{"formula": "tetragonal Pd₈MoV", "sg": "P4/m", "xc": "HSEsol", "average DOS within approximately ±0.2 eV of the Fermi level [states/eV per atom]": 0.514}
{"formula": "tetragonal Be₄Na₄AsP₃", "sg": "I4mm", "xc": "DFT-PBEsol", "ΔHf [eV/atom]": -0.44}
{"formula": "AuCu on AlGaN2(0001)", "xc": "DFT-r2SCAN", "γ_int [J/m2]": 1.51}
{"formula": "monoclinic PuInNa₂Br₈", "sg": "P2/m", "xc": "r²SCAN+U", "magnitude of the spin contribution to the plutonium magnetic moment in the presence of SOC [μB]": 4.63}
{"formula": "orthorhombic Al₂IrSc₈", "sg": "Immm", "xc": "DFT-r2SCAN", "density of states at the Fermi energy [per eV per atom]": 0.78}
{"formula": "monoclinic Pb₃GeBr₆Cl₂", "sg": "C2/m", "xc": "r²SCAN+rVV10", "electron effective mass along the b axis [m0]": 0.26, "out-of-plane (⊥ ab) electron effective mass m* [m0]": 0.46, "electron effective mass me* along the a direction [m0]": 0.87}
{"formula": "EuBe2P2", "sg": "P-3m1", "xc": "DFT-r2SCAN", "atomic volume [Å³ per atom]": 16.6}
{"formula": "Ca3Mg4Ga4", "sg": "Immm", "xc": "DFT-r2SCAN", "absorption cross section per unit volume of a small sphere in water from 400 to 700 nm [μm²/μm³]": 15, "absorption cross section per unit volume of a small sphere in water from 700 to 1350 nm [μm²/μm³]": 6.7}
{"formula": "monoclinic MnBaTlCl₅", "sg": "C2/c", "xc": "r²SCAN+U+rVV10", "spacing between the uppermost valence band and the next one of like spin [eV]": 0.23}
{"formula": "orthorhombic PdGe(111)/trigonal Ta₂C(0001) interface", "xc": "r²SCAN+rVV10", "work of separation per unit area [J/m2]": 4.17, "smallest cross-interface atomic separation [Å]": 2.58, "contact potential [eV]": -0.314}
{"formula": "orthorhombic arsenic(III) telluride", "sg": "Pnma", "xc": "r²SCAN+rVV10", "magnetic moment per atom [μB per atom]": 0.00}
{"formula": "Sc2Pd3Zn", "sg": "P-3m1", "xc": "DFT-r2SCAN", "imaginary part of the interband dielectric function at 3 eV": 7.2, "imaginary part of the interband dielectric function at 5 eV": 11}